Simulation summary

## Ca$_4$PtGa (C2/c, No. 15)
r2SCAN meta-GGA results
magnetization M: 0.04 μB per atom

## GdNbO$_4$(110)/CdTe(110) heterojunction
r²SCAN+rVV10 with HSE06 band edges results
remark: 4f levels left out
hole barrier from the film into the substrate: -1.90 eV
electron barrier from the substrate into the film: 2.00 eV

## RaSnS3 (Pnma), 119Sn Mössbauer spectrum
r²SCAN+rVV10 results
Sn Mössbauer isomer shift with respect to CaSnO$_3$ or SnO$_2$: 1.16 mm/s
QS(Sn): 0.80 mm/s
principal EFG component V$_{zz}$ at the Sn site: -9.36 ×10²¹ V/m²
asymmetry parameter η of the Sn EFG tensor: 0.45

## Nb$_2$Pd$_9$Au (P4/mmm, No. 123)
r2SCAN meta-GGA results
average volume per atom: 15.4 A^3/atom

## CaNiIn$_2$ (010) surface (Cmcm, No. 63)
r2SCAN meta-GGA results
remark: on (010), O next to Ca, H to Ca and In
DFT-r2SCAN reaction barrier for H$_2$O dissociation from the adsorbed molecular precursor: 0.47 eV
dissociative chemisorption energy of H$_2$O with fragments on neighbouring sites at the r²SCAN level: -1.42 eV
transition-state (TS) energy for H$_2$O splitting at the r2SCAN level: -0.374 eV

## AlPNCl$_5$ (P$\bar{1}$, No. 2)
r²SCAN+rVV10 results
principal EFG component V$_{zz}$ at the Al site: 1.32 ×10²¹ V/m²
asymmetry parameter η of the Al EFG tensor: 0.54
Al NQCC (absolute value): 4.67 MHz
frequency of the uppermost Al NQR line: 1.33 MHz
principal EFG component V$_{zz}$ at the P site: -7.14 ×10²¹ V/m²
asymmetry parameter η of the P EFG tensor: 0.26

## Rb$_2$PaPo$_3$ (C2/m, No. 12)
HSE06 hybrid DFT results
calculated smallest valence-to-conduction band separation at the same k-point: 2.47 eV

## LaCrSi$_3$ (P6$_3$/mmc, No. 194)
r²SCAN + SOC results
orbital moment μ$_L$ of La for spins parallel to the a axis: -0.002 μB

## AgReO4 (I41/a)
r2SCAN meta-GGA results
rms vibrational amplitude of silver in the c direction at 298 K: 0.131 angstrom
rms displacement of Ag perpendicular to c at 298 K: 0.138 angstrom
rms vibrational amplitude of rhenium in the c direction at 298 K: 0.123 angstrom
rms displacement of Re perpendicular to c at 298 K: 0.109 angstrom
rms vibrational amplitude of oxygen in the c direction at 298 K: 0.146 angstrom
rms displacement of O perpendicular to c at 298 K: 0.135 angstrom

## ZnGeP$_2$(110)/DyNiSb(110) heterojunction
r²SCAN+rVV10 with HSE06 band edges results
remark: 4f levels left out
hole barrier from the film into the substrate: -0.493 eV
electron barrier from the substrate into the film: 0.943 eV

## Co$_7$Au (Fm$\bar{3}$m, No. 225)
EAM (force field) results
remark: doubtful: the cell is unstable against strain in DFT
Voigt–Reuss–Hill shear modulus: 53.93 GPa
aggregate Young's modulus Y (VRH): 146.5 GPa
C$_{11}$: 208.0 GPa
C$_{12}$: 154.9 GPa
C$_{44}$: 86.37 GPa
Poisson's ratio from the Hill-averaged bulk and shear moduli: 0.358

## Zr$_2$Ni$_6$Cu (C2/m, No. 12)
r2SCAN meta-GGA results
single-crystal elastic constant C11: 317 GPa
single-crystal elastic constant C12: 140 GPa
single-crystal elastic constant C13: 116 GPa
single-crystal elastic constant C22: 308 GPa
single-crystal elastic constant C23: 123 GPa
single-crystal elastic constant C33: 329 GPa